First-principles data

Compound & Symmetry & Functional & Remark & Total magnetic moment [μB/formula unit] \\
\hline
AuU(PO$_4$)$_2$ & C2/m, No. 12 & r2SCAN+U & - & 0.00 \\
ScHfRhCo & F$\bar{4}$3m, No. 216 & OFR2 & - & 1.02 \\
CeU$_3$O$_8$ & Cmmm, No. 65 & r2SCAN+U & - & 6.0 \\
orthorhombic lanthanum scandium oxide & - & HSE06 hybrid DFT & - & 0.00 \\
Eu$_2$H$_3$Cl & P$\bar{3}$m1, No. 164 & DFT (PBEsol) & - & 14.00 \\
rhombohedral chromic chloride & R$\bar{3}$, No. 148 & HSE06 hybrid DFT & - & 3.0 \\
NaNi$_2$Si$_2$ & I4/mmm, No. 139 & r2SCAN meta-GGA & - & 0.00 \\
YSc$_2$ZrSb$_2$ & I4mm, No. 107 & r2SCAN meta-GGA & - & 1.5 \\
Rb5TlSe4 & Pmmn & r2SCAN+rVV10 & - & 0.00 \\
SrThN$_2$ & R$\bar{3}$m, No. 166 & r2SCAN meta-GGA & - & 0.00 \\
La$_3$Pd$_{20}$Ge$_6$ & Fm$\bar{3}$m, No. 225 & DFT (PBEsol) & - & 0.00 \\
HfTiV$_2$O$_8$ & C222, No. 21 & TPSS & another spin order may be lower & 2.00 \\
Ti$_4$CrBeTe$_2$ & I4/mcm, No. 140 & r2SCAN meta-GGA & - & 0.00 \\
Er$_6$Ni$_2$Sn & Immm, No. 71 & r2SCAN meta-GGA & 4f moments left out & 0.00 \\
BaCoInO$_4$ & C2/c, No. 15 & r2SCAN+U & - & 0.00 \\
SrYPd$_2$Bi$_3$ & Pmm2, No. 25 & r2SCAN meta-GGA & - & 0.00 \\